First-principles data

| crystal | space group | system | functional | result |
|---|---|---|---|---|
| YAgSnTe3 | P21/m | (100) surface, 8.5 Å film | GGA-PBEsol | conduction band minimum below the vacuum level 3.83 eV |
| yttrium scandium oxide (Y3ScO6) | R-3, #148 | lanthanum replacing scandium (site 2 of 2), substituted fraction x = 1/4 | HSE | calculated largest gap near EF 5.882 eV; calculated E_gap (HOMO-LUMO) 5.882 eV |
| Hf-Rh-Cu compound HfRh2Cu | Fm-3m, #225 | - | r²SCAN | E_f -0.64 eV/atom |
| L12 ScIr3 | Pm-3m, #221 | - | r²SCAN | rms group velocity of electrons at the Fermi energy 4.49 10⁵ m/s; plasma frequency along the a axis 6.28 eV; plasma frequency ωp along b 6.28 eV; c-axis plasma energy ħω_p 6.28 eV |